First-principles data

Crystal & Symmetry & Case & Theory & Remark & Result \\
\hline
rhombohedral ScWN$_{3}$ & R3c, No. 161 & conduction electrons & r²SCAN + SOC & - & peak relaxation-time-normalized power factor at 300 K 12 ×10¹⁰ W/(m K² s); peak relaxation-time-normalized power factor at 600 K 36 ×10¹⁰ W/(m K² s); peak relaxation-time-normalized power factor at 900 K 66 ×10¹⁰ W/(m K² s) \\
rhombohedral LaAg$_{3}$S$_{3}$ & R$\bar{3}$, No. 148 & conduction electrons & HSE06 + SOC & - & peak relaxation-time-normalized power factor at 300 K 2.1 ×10¹⁰ W/(m K² s); peak relaxation-time-normalized power factor at 600 K 5.7 ×10¹⁰ W/(m K² s); peak relaxation-time-normalized power factor at 900 K 9.9 ×10¹⁰ W/(m K² s) \\
tetragonal SrInAlTe$_{4}$ & P4/nbm, No. 125 & conduction electrons & HSE06 + SOC & - & peak relaxation-time-normalized power factor at 300 K 4.8 ×10¹⁰ W/(m K² s); peak relaxation-time-normalized power factor at 600 K 17 ×10¹⁰ W/(m K² s); peak relaxation-time-normalized power factor at 900 K 30 ×10¹⁰ W/(m K² s) \\
delta-SrSiO$_{3}$ & - & p-type carriers & r²SCAN + SOC & - & peak relaxation-time-normalized power factor at 300 K 9.8 ×10¹⁰ W/(m K² s); peak relaxation-time-normalized power factor at 600 K 9.0 ×10¹⁰ W/(m K² s); peak relaxation-time-normalized power factor at 900 K 7.7 ×10¹⁰ W/(m K² s) \\
cubic TiCoRuAl & F$\bar{4}$3m, No. 216 & p-type carriers & r²SCAN + SOC & The undoped crystal's own electrons and holes change the coefficient by 10 μV/K or more up to 10¹⁹ per cm³ at 300 K, up to 10²⁰ at 600 K and up to 10²⁰ at 900 K, and the second set's often at heavier doping and lower temperature too. Those values hang on the gap, and on giving electrons and holes the same relaxation time. HSE06 gives these bands a gap of 0.80 eV & peak thermoelectric power factor per relaxation time at 900 K for a thermopower magnitude of 100 μV/K or more 48 ×10¹⁰ W/(m K² s) \\
tetragonal InVO$_{4}$ & I4$_{1}$/amd, No. 141 & conduction electrons & HSE06 + SOC & - & peak relaxation-time-normalized power factor at 300 K 10 ×10¹⁰ W/(m K² s); peak relaxation-time-normalized power factor at 600 K 25 ×10¹⁰ W/(m K² s); peak relaxation-time-normalized power factor at 900 K 34 ×10¹⁰ W/(m K² s) \\
orthorhombic Cs$_{2}$SnAs$_{2}$ & Ibam, No. 72 & p-type carriers & HSE06 + SOC & - & peak relaxation-time-normalized power factor at 300 K 5.4 ×10¹⁰ W/(m K² s); peak relaxation-time-normalized power factor at 600 K 12 ×10¹⁰ W/(m K² s); peak relaxation-time-normalized power factor at 900 K 17 ×10¹⁰ W/(m K² s) \\
triclinic Fe$_{3}$Al$_{2}$Si$_{3}$ & P$\bar{1}$, No. 2 & p-type carriers & r²SCAN + SOC & The undoped crystal's own electrons and holes change the coefficient by 10 μV/K or more up to 10¹⁹ per cm³ at 600 K and up to 10²⁰ at 900 K, and the second set's often at heavier doping and lower temperature too. Those values hang on the gap, and on giving electrons and holes the same relaxation time. HSE06 gives these bands a gap of 1.00 eV & peak relaxation-time-normalized power factor at 300 K 9.5 ×10¹⁰ W/(m K² s); peak relaxation-time-normalized power factor at 600 K 20 ×10¹⁰ W/(m K² s); peak relaxation-time-normalized power factor at 900 K 26 ×10¹⁰ W/(m K² s) \\
orthorhombic Y$_{3}$NbO$_{7}$ & C222$_{1}$, No. 20 & conduction electrons & HSE06 + SOC & - & peak relaxation-time-normalized power factor at 300 K 9.0 ×10¹⁰ W/(m K² s); peak relaxation-time-normalized power factor at 600 K 21 ×10¹⁰ W/(m K² s); peak relaxation-time-normalized power factor at 900 K 28 ×10¹⁰ W/(m K² s) \\
monoclinic C$_{7}$H$_{5}$KOS & C2/c, No. 15 & conduction electrons & r²SCAN + SOC & - & peak relaxation-time-normalized power factor at 300 K 3.6 ×10¹⁰ W/(m K² s); peak relaxation-time-normalized power factor at 600 K 6.4 ×10¹⁰ W/(m K² s); peak relaxation-time-normalized power factor at 900 K 7.4 ×10¹⁰ W/(m K² s) \\
triclinic ZnGa$_{2}$SeS$_{3}$ & P1, No. 1 & p-type carriers & HSE06 + SOC & - & peak relaxation-time-normalized power factor at 300 K 13 ×10¹⁰ W/(m K² s); peak relaxation-time-normalized power factor at 600 K 40 ×10¹⁰ W/(m K² s); peak relaxation-time-normalized power factor at 900 K 62 ×10¹⁰ W/(m K² s) \\
Zn2SeS & P3m1 & holes & r²SCAN + SOC & - & peak thermoelectric power factor per relaxation time at 300 K for a thermopower magnitude of 100 μV/K or more 4.1 ×10¹⁰ W/(m K² s) \\
monoclinic Ba$_{2}$Mg$_{2}$As$_{3}$ & C2/m, No. 12 & p-type carriers & HSE06 + SOC & - & peak relaxation-time-normalized power factor at 300 K 6.7 ×10¹⁰ W/(m K² s); peak relaxation-time-normalized power factor at 600 K 12 ×10¹⁰ W/(m K² s); peak relaxation-time-normalized power factor at 900 K 14 ×10¹⁰ W/(m K² s) \\
orthorhombic Ca$_{3}$BiSb & Pmmn, No. 59 & p-type carriers & HSE06 + SOC & - & peak relaxation-time-normalized power factor at 300 K 3.0 ×10¹⁰ W/(m K² s); peak relaxation-time-normalized power factor at 600 K 7.9 ×10¹⁰ W/(m K² s); peak relaxation-time-normalized power factor at 900 K 12 ×10¹⁰ W/(m K² s) \\
hexagonal InS & P$\bar{6}$m2, No. 187 & p-type carriers & HSE06 + SOC & - & peak relaxation-time-normalized power factor at 300 K 6.4 ×10¹⁰ W/(m K² s); peak relaxation-time-normalized power factor at 600 K 15 ×10¹⁰ W/(m K² s) \\
monoclinic BaAuSe$_{3}$ & P2$_{1}$/m, No. 11 & conduction electrons & HSE06 + SOC & - & peak relaxation-time-normalized power factor at 300 K 0.22 ×10¹⁰ W/(m K² s); peak relaxation-time-normalized power factor at 600 K 0.012 ×10¹⁰ W/(m K² s); peak relaxation-time-normalized power factor at 900 K 0.032 ×10¹⁰ W/(m K² s) \\
In2Te3 & I41md & holes & r²SCAN + SOC & - & peak thermoelectric power factor per relaxation time at 300 K for a thermopower magnitude of 100 μV/K or more 2.7 ×10¹⁰ W/(m K² s); peak thermoelectric power factor per relaxation time at 600 K for a thermopower magnitude of 100 μV/K or more 13 ×10¹⁰ W/(m K² s) \\
tetragonal BaSeS$_{2}$ & P$\bar{4}$2$_{1}$m, No. 113 & p-type carriers & r²SCAN + SOC & - & peak thermoelectric power factor per relaxation time at 300 K for a thermopower magnitude of 100 μV/K or more 9.7 ×10¹⁰ W/(m K² s) \\
Lu6WO12 & R-3 & electrons & r²SCAN + SOC & The electrons are so heavy that they may hop rather than move in bands, which the calculation assumes & peak relaxation-time-normalized power factor at 300 K 4.7 ×10¹⁰ W/(m K² s); peak relaxation-time-normalized power factor at 600 K 3.2 ×10¹⁰ W/(m K² s); peak relaxation-time-normalized power factor at 900 K 2.6 ×10¹⁰ W/(m K² s) \\
Cd2SeS & P-4m2 & electrons & r²SCAN + SOC & - & peak relaxation-time-normalized power factor at 300 K 1.4 ×10¹⁰ W/(m K² s); peak relaxation-time-normalized power factor at 600 K 3.8 ×10¹⁰ W/(m K² s); peak relaxation-time-normalized power factor at 900 K 6.9 ×10¹⁰ W/(m K² s) \\
ZnSnSb2 & I-42d & holes & r²SCAN + SOC & The undoped crystal's own electrons and holes change the coefficient by 10 μV/K or more up to 10¹⁸ per cm³ at 300 K, up to 10¹⁹ at 600 K and up to 10²⁰ at 900 K, and the second set's often at heavier doping and lower temperature too. Those values, of which some even have their sign reversed, hang on the gap, and on giving electrons and holes the same relaxation time. r2SCAN usually makes a gap too narrow & peak thermoelectric power factor per relaxation time at 600 K for a thermopower magnitude of 100 μV/K or more 13 ×10¹⁰ W/(m K² s); peak thermoelectric power factor per relaxation time at 900 K for a thermopower magnitude of 100 μV/K or more 28 ×10¹⁰ W/(m K² s) \\
tetragonal AgHg$_{2}$InS$_{4}$ & I$\bar{4}$2m, No. 121 & conduction electrons & r²SCAN + SOC & The undoped crystal's own electrons and holes change the coefficient by 10 μV/K or more up to 10¹⁸ per cm³ at 600 K and up to 10¹⁹ at 900 K, and the second set's often at heavier doping and lower temperature too. Those values hang on the gap, and on giving electrons and holes the same relaxation time. r2SCAN usually makes a gap too narrow. HSE06 gives these bands a gap of 0.90 eV & peak relaxation-time-normalized power factor at 300 K 0.86 ×10¹⁰ W/(m K² s); peak relaxation-time-normalized power factor at 600 K 2.5 ×10¹⁰ W/(m K² s); peak relaxation-time-normalized power factor at 900 K 5.0 ×10¹⁰ W/(m K² s) \\
C2H4N8O2Rb2 & P21/c & holes & r²SCAN + SOC & The holes are so heavy that they may hop rather than move in bands, which the calculation assumes & peak relaxation-time-normalized power factor at 300 K 9.2 ×10¹⁰ W/(m K² s); peak relaxation-time-normalized power factor at 600 K 12 ×10¹⁰ W/(m K² s); peak relaxation-time-normalized power factor at 900 K 13 ×10¹⁰ W/(m K² s) \\
orthorhombic BaYCuSeS$_{2}$ & Cmcm, No. 63 & conduction electrons & HSE06 + SOC & - & peak relaxation-time-normalized power factor at 300 K 3.8 ×10¹⁰ W/(m K² s); peak relaxation-time-normalized power factor at 600 K 11 ×10¹⁰ W/(m K² s); peak relaxation-time-normalized power factor at 900 K 19 ×10¹⁰ W/(m K² s) \\
orthorhombic Ca$_{2}$GeO$_{4}$ & Fddd, No. 70 & conduction electrons & r²SCAN + SOC & - & peak relaxation-time-normalized power factor at 300 K 2.7 ×10¹⁰ W/(m K² s); peak relaxation-time-normalized power factor at 600 K 7.6 ×10¹⁰ W/(m K² s); peak relaxation-time-normalized power factor at 900 K 14 ×10¹⁰ W/(m K² s) \\
monoclinic MgZn$_{3}$O$_{4}$ & Cm, No. 8 & conduction electrons & r²SCAN + SOC & - & peak relaxation-time-normalized power factor at 300 K 2.0 ×10¹⁰ W/(m K² s); peak relaxation-time-normalized power factor at 600 K 5.6 ×10¹⁰ W/(m K² s); peak relaxation-time-normalized power factor at 900 K 10 ×10¹⁰ W/(m K² s) \\
rhombohedral ZnPtO$_{3}$ & R$\bar{3}$, No. 148 & p-type carriers & HSE06 + SOC & - & peak relaxation-time-normalized power factor at 300 K 28 ×10¹⁰ W/(m K² s); peak relaxation-time-normalized power factor at 600 K 41 ×10¹⁰ W/(m K² s); peak relaxation-time-normalized power factor at 900 K 41 ×10¹⁰ W/(m K² s) \\
rhombohedral NaAsF$_{6}$ & - & conduction electrons & r²SCAN + SOC & - & peak relaxation-time-normalized power factor at 300 K 3.9 ×10¹⁰ W/(m K² s); peak relaxation-time-normalized power factor at 600 K 10 ×10¹⁰ W/(m K² s); peak relaxation-time-normalized power factor at 900 K 18 ×10¹⁰ W/(m K² s) \\
tetragonal Ga$_{2}$MoO$_{6}$ & P4$_{2}$/mnm, No. 136 & conduction electrons & HSE06 + SOC & - & peak relaxation-time-normalized power factor at 300 K 4.3 ×10¹⁰ W/(m K² s); peak relaxation-time-normalized power factor at 600 K 12 ×10¹⁰ W/(m K² s); peak relaxation-time-normalized power factor at 900 K 21 ×10¹⁰ W/(m K² s) \\
triclinic RuMo$_{2}$Se$_{4}$ & P$\bar{1}$, No. 2 & conduction electrons & HSE06 + SOC & - & peak relaxation-time-normalized power factor at 300 K 7.1 ×10¹⁰ W/(m K² s); peak relaxation-time-normalized power factor at 600 K 18 ×10¹⁰ W/(m K² s); peak relaxation-time-normalized power factor at 900 K 24 ×10¹⁰ W/(m K² s) \\
Ta2Pt3S8 & Pbam & electrons & HSE06 + SOC & - & peak relaxation-time-normalized power factor at 300 K 12 ×10¹⁰ W/(m K² s); peak relaxation-time-normalized power factor at 600 K 24 ×10¹⁰ W/(m K² s); peak relaxation-time-normalized power factor at 900 K 32 ×10¹⁰ W/(m K² s) \\
orthorhombic SrGeSe$_{2}$ & Pmc2$_{1}$, No. 26 & conduction electrons & HSE06 + SOC & - & peak thermoelectric power factor per relaxation time at 600 K for a thermopower magnitude of 100 μV/K or more 7.7 ×10¹⁰ W/(m K² s); peak thermoelectric power factor per relaxation time at 900 K for a thermopower magnitude of 100 μV/K or more 16 ×10¹⁰ W/(m K² s) \\